ScVRe (space group Cmcm) was studied in DFT-r2SCAN, where its largest local moment equals 1.41 μ_B, its saturation magnetic polarisation Js equals 0.00 T, its magnitude of the spin polarization at the Fermi level equals 0.0 % and its energy of the lowest non-ferromagnetic order relative to the ferromagnetic state equals -17 meV per magnetic atom.